With r2SCAN meta-GGA, we obtain for Ag2ZnO4 in I4_1/amd, No. 141 an electron-phonon coupling λ with 0.05 electrons per atom in r2SCAN of 0.435, a logarithmic mean energy of the phonons that couple with 0.05 electrons per atom in r2SCAN of 20.8 meV, a superconducting temperature by anisotropic theory with 0.05 electrons per atom in r2SCAN of 2.6 K and a superconducting temperature with 0.05 electrons per atom in r2SCAN of 1.3 K.